{"compound": "tetragonal BaCu₂Sb₂", "space_group": "P4/nmm, No. 129", "method": "DFT-r2SCAN", "density of states N(E) averaged over approximately EF ± 0.4 eV [states/eV per atom]": 0.308}
{"compound": "orthorhombic CaCuO₂", "space_group": "Cmmm, No. 65", "method": "HSE12s+SOC", "density of states N(E) averaged over approximately EF ± 0.4 eV [states/eV per atom]": 0.146}